GdNiAl2 [Cmcm] / Meep, on r2SCAN / wire-grid PER at 193 nm 17.3 dB / wire-grid transmittance T at λ = 193 nm 29 %
NaIn2Sn3 [P-3m1, No. 164] / Meep, on r2SCAN+rVV10 / wire-grid PER at 193 nm 2.3 dB / wire-grid transmittance T at λ = 193 nm 28 %
wurtzite-derived Mg2SbN3 / Meep, on r2SCAN+rVV10 with the gap of HSE06 / wire-grid PER at 193 nm 27.6 dB / wire-grid transmittance T at λ = 193 nm 24 %
PbV2O6 [C2/m, No. 12], gap: HSE06, wavelength: 193, period: 100, width: 30, height: 150 / Meep, on r2SCAN with the gap of HSE06 / wire-grid PER at 193 nm 38.2 dB / wire-grid transmittance T at λ = 193 nm 25 %